Er(10-10) with a WC(10-10) overlayer by r2SCAN+rVV10 => work of separation W_sep 3.93 J m⁻², shortest interfacial contact distance 2.43 angstrom, work function of WC minus that of Er 1.88 eV
GeSi2As3 [C2/m] by r2SCAN => volume per atom 24.5 Å^3/atom
(001) MgPd2 surface [Pnma], film thickness 16.2 Å by HSE06 => workfunction 4.04 eV
Ti4Co2In5 [P2/m] by r2SCAN => fractional change in magnetic moment per fractional change in volume 3.61, incompressibility K 103 GPa
(011) orthorhombic-II hafnia surface by r2SCAN => surface energy per unit area 1.41 J m⁻²
Ca2Pb3O8 [R-3m] by r2SCAN => r2SCAN high-frequency relative permittivity 4.22
La2PtO2 [I4/mmm] by r2SCAN => cohesive energy including spin-orbit coupling 6.44 eV/atom
Ti6Ir5Pd [C2/m] by r2SCAN => zz component of the Pd electric-field-gradient tensor in its principal axis system 7.04 ×10²¹ V/m², EFG asymmetry parameter η at the Pd site 0.61, magnitude of e²qQ/h at the Pd site 112 MHz, max. NQR freq. (Pd) 31.7 MHz
BiPtTe [P3m1] by r2SCAN+rVV10 => bulk modulus B0 58 GPa
InN(11-20) with a Ba2Nb5O9(001) overlayer by r2SCAN+rVV10 => shortest interfacial contact distance 2.20 angstrom, dipole-induced potential shift at the interface -0.997 eV
Zr6Pt2P [P-62m] by r2SCAN => interband imaginary permittivity ε″ at 0.5 eV 128, interband imaginary permittivity ε″ at 0.75 eV 69, interband imaginary permittivity ε″ at 1 eV 45, interband imaginary permittivity ε″ at 1.25 eV 34, interband imaginary permittivity ε″ at 1.5 eV 33, interband imaginary permittivity ε″ at 2 eV 19
CsDyZnTe3 [Cmcm] by revPBE (remark: 4f levels left out) => computed smallest direct gap 1.51 eV; vs experiment: band gap 2.12 eV (orthorhombic, approximate)
bixbyite indium(III) oxide, S-on-O substitution (S(O)) by PBE0 => metastable (2+/+) level relative to the valence band maximum 2.46 eV, metastable (+/0) level relative to the valence band maximum 1.38 eV
CdSn4S5 [I4/mmm] by HSE06 => computed bandgap energy 0.48 eV
InBr(010) deposited on CaS(100) by r2SCAN+rVV10 with HSE06 band edges => barrier height for holes going from InBr to CaS 1.15 eV, barrier height for electrons going from CaS to InBr -0.936 eV
perovskite-type rubidium niobate [Amm2] by r2SCAN => effective hole mass parallel to a 1.4 m₀, hole effective mass along the c axis 2.6 m₀, hole effective mass along the b axis 2.7 m₀
ordered Pd3Sn0.75Si0.25 [P4/mmm] by r2SCAN => volume per atom 15.6 Å^3/atom
Cs3SrBiZrTe3 [P21/c] by HSE06 => computed smallest direct gap 1.94 eV
a-Se-Ge-Sb (18 at.% Ge and 6 at.% Sb, balance Se) by r2SCAN with HSE06's shift (remark: a learned potential made the glass; this method failed a lab check: Tauc gap, between like materials) => computed Tauc gap 1.62 eV
Y4ScRu5 [P4/mmm] by r2SCAN => n(Y 4d) per atom summed over filled states 2.1, centre of gravity of the occupied Y 4d states with respect to the Fermi energy -1.82 eV, n(Sc 3d) per atom summed over filled states 1.7, centre of gravity of the occupied Sc 3d states with respect to the Fermi energy -1.66 eV, n(Ru 4d) per atom summed over filled states 7.5, centre of gravity of the occupied Ru 4d states with respect to the Fermi energy -1.44 eV
GaAlAsP [R3m], for T = 600 K by r2SCAN => wavenumber below which vibrational modes carry 50% of the heat current 66 cm-1, wavenumber below which vibrational modes carry 90% of the heat current 128 cm-1
indium phosphide (InP), Mg–N complex (Mg(In)–N(P)) by HSE06 => pair binding energy (isolated defects minus complex) for EF at the VBM 0.39 eV, pair binding energy (isolated defects minus complex) for EF at midgap 0.39 eV, pair binding energy (isolated defects minus complex) for EF at the CBM 0.39 eV, pair binding energy (isolated defects minus complex) for neutral defects 0.39 eV
CuZrVS4 [Imma] by r2SCAN => mass density 4.21 g/cm3
Ca2InGe [P21/m] by r2SCAN => computed bandgap energy 0.00 eV